InMoO4F [C2/m, monoclinic], at 3 GPa / HSE / calculated minimum vertical band gap 5.419 eV
Cd3Hg2S4Te [Imm2] / HISS / calculated minimum vertical band gap 1.035 eV
C2H6Hg [P21/c] / GLLB-SC / calculated minimum vertical band gap 6.915 eV
Ta2Nb2AsN3 [Pmm2, orthorhombic], -0.8% biaxial strain in the (001) plane / HSE / calculated minimum vertical band gap 0.882 eV / energy relative to the unstrained structure 3.159 meV per atom / average in-plane normal stress (+ tensile, − compressive) -5.226 GPa
ScGa2AlN4 [Amm2] / WC / calculated minimum vertical band gap 2.534 eV
LiZrIrGe [F-43m, cubic] / HSE / calculated minimum vertical band gap 2.769 eV / hole effective mass (harmonic mean over directions) 0.586 m_0 / VRH shear modulus G 81.13 GPa / VRH-averaged elastic modulus E 209.3 GPa / elastic constant C11 235.6 GPa / elastic constant C12 131.5 GPa
ordered Cd0.5Zn0.5I1.5Br0.5 [P1, triclinic] / HSE06+D3(BJ) / calculated minimum vertical band gap 3.751 eV
FrBe2BO3F2 [R32, rhombohedral] / M06-SX / calculated minimum vertical band gap 7.526 eV
Hf4SnS6Se4 [P3m1, trigonal] / r²SCAN+D3(BJ) / calculated minimum vertical band gap 1.644 eV
GaVO4 [P1], on the lattice of GaNbO4 / HSE / calculated minimum vertical band gap 3.000 eV
CdZrSi2O7 [C2, monoclinic] / TPSS / calculated minimum vertical band gap 4.059 eV
ordered Ge0.3Si0.7 [Imm2, orthorhombic] / r²SCAN / calculated minimum vertical band gap 0.612 eV